[r2SCAN] Ni₈Pt₄CoMn (No. 2): ΔHf = -0.1 eV per atom
[r2SCAN+rVV10] BiAl2Te4 (I4/m): ΔHf = -0.4 eV per atom
[r2SCAN] Nb₂Ti₃Sb (No. 25): ΔHf = -0.3 eV per atom
[LDA] P2SSe2 (R-3m): ΔHf = -0.1 eV per atom
[r2SCAN] Y₂Ba₃F₁₂ (No. 127): ΔHf = -4.3 eV per atom
[PBEsol] Ca2Bi2S7 (Imma): ΔHf = -0.7 eV per atom
[r2SCAN] In₂Sc₄O₉ (No. 165): ΔHf = -3.1 eV per atom
[PET-OMAD-S (machine-learned potential)] Cu2CdGeTe4 (I-42m): ΔHf = -0.1 eV per atom
[r2SCAN+rVV10] MgBaRb₂Cl₆ (No. 14): ΔHf = -2.5 eV per atom
[PBEsol] ordered Sn₀.₅Ge₀.₅O₂ (No. 65): ΔHf = -1.7 eV per atom
[r2SCAN] In₂BiTeO₈ (No. 65): ΔHf = -1.4 eV per atom
[r2SCAN] Sn₆NiHo₂ (No. 65): ΔHf = -0.5 eV per atom
[PBEsol] Pt₂HfMg (No. 225): ΔHf = -1.0 eV per atom
[r2SCAN+U] NiCaP₄O₁₂ (No. 15): ΔHf = -2.5 eV per atom
[r2SCAN] NiCo₂Zr₅ (No. 140): ΔHf = -0.2 eV per atom
[r2SCAN+U] VP₄O₁₂ (No. 15): ΔHf = -2.3 eV per atom